Task: estimate the DFT (PBEsol) result for a (11-20)-oriented rhombohedral La2ZnCrO6 surface (space group R-3) (thickness t = 8.3 Å).
Answer: work function φ 4.41 eV

Q: What does r2SCAN meta-GGA give for YPd6As4 (space group P-6m2)?
A: The unscreened plasma energy of the conduction electrons is 3.11 eV, the smallest principal Drude plasma energy ħω_p is 2.51 eV, the position of the lowest plasmon resonance is 16.25 eV, the −ε′/ε″ (633 nm) is 0.17, the solar absorptance of an opaque sample is 43 % and the VLT (10 nm film) is 37 %.

Q: What does r2SCAN+U give for MgNiGeO4 (space group Imma) (at 600 K)?
A: The κ_L along a in a single 100 nm grain is 8.1 W m-1 K-1, the phonon thermal conductivity in the b direction inside one 100 nm grain is 9.7 W m-1 K-1 and the c-axis lattice thermal conductivity of a single 100 nm grain is 8.0 W m-1 K-1.

Q: What does r2SCAN + spin-orbit coupling give for tetragonal V4Cr3Fe (space group P4/mmm)?
A: The V orbital moment for magnetization along the c axis is -0.020 Bohr magnetons and the local orbital moment on V for spin quantisation along the a axis is -0.020 Bohr magnetons.

Q: What does r2SCAN+rVV10 give for C10H10LiNO3 (space group C2)?
A: The elastic modulus c46 is 1.2 GPa.

Task: estimate the r2SCAN+U result for monoclinic Rb2ScNp3O12 (space group C2/m).
Answer: mean Bader effective charge Q_B of Rb 0.93 e, mean Bader effective charge Q_B of Sc 2.16 e, mean Bader effective charge Q_B of Np 2.91 e and mean Bader effective charge Q_B of O -1.06 e

Q: What does r2SCAN+rVV10 give for monoclinic Cs2NaAsS4 (space group C2/m)?
A: The hull distance is 10 meV/atom, the cohesive energy per atom is 3.30 eV atom⁻¹ and the mass density is 3.30 g/cm^3.

Task: estimate the r2SCAN+rVV10 result for rhombohedral Ba3YMnS6 (space group R-3c).
Answer: ρλ figure of merit along the worst transport axis 90.6 ×10⁻¹⁶ Ω m² and current spin polarisation P 100 %

Task: estimate the r2SCAN meta-GGA result for a (010)-oriented orthorhombic RuIrO4 surface (space group Cmmm) (terminated by O over RuIrO2).
Answer: work function φ 5.98 eV

Q: What does r2SCAN+rVV10 give for Pb7Bi4Se13 (space group C2/m)?
A: The magnetic moment per atom is 0.00 μB/atom.

Task: estimate the r2SCAN meta-GGA result for orthorhombic AgHf2TeO8 (space group Cmmm).
Answer: average QTAIM atomic volume of Ag 14.5 Å³, average QTAIM atomic volume of Hf 10.3 Å³, average QTAIM atomic volume of Te 8.2 Å³ and average QTAIM atomic volume of O 13.1 Å³

Q: What does r2SCAN meta-GGA give for tetragonal Y5BeS4 (space group I4/m)?
A: The mass density is 4.50 g/cm^3, the energy above the convex hull of competing phases is 7 meV/atom, the cohesive energy per atom is 5.47 eV atom⁻¹ and the total density of states (TDOS) at E_F is 0.30 per eV per atom.

Q: What does r2SCAN meta-GGA give for monoclinic Pt8GaSi2 (space group C2/m)?
A: The unscreened plasma energy of the conduction electrons is 6.51 eV, the smallest principal Drude plasma energy ħω_p is 6.35 eV, the position of the lowest plasmon resonance is 19.74 eV, the −ε′/ε″ (633 nm) is 0.41, the solar absorptance of an opaque sample is 30 % and the VLT (10 nm film) is 21 %.

Q: What does r2SCAN+rVV10 give for monoclinic K3Ni2SbO6 (space group C2/m)?
A: The mass density is 4.98 g/cm^3, the energy above the convex hull of competing phases is -2 meV/atom and the cohesive energy per atom is 4.30 eV atom⁻¹.

Task: estimate the r2SCAN meta-GGA result for tetragonal V4Co5As5 (space group I-4) (at 600 kelvin).
Answer: κ_L along a in a single 100 nm grain 5.5 W m-1 K-1, phonon thermal conductivity in the b direction inside one 100 nm grain 5.5 W m-1 K-1 and c-axis lattice thermal conductivity of a single 100 nm grain 6.1 W m-1 K-1

Task: estimate the r2SCAN meta-GGA result for hexagonal Ti6NiTe2 (space group P-62m).
Answer: average QTAIM atomic volume of Ti 12.8 Å³, average QTAIM atomic volume of Ni 21.3 Å³ and average QTAIM atomic volume of Te 29.0 Å³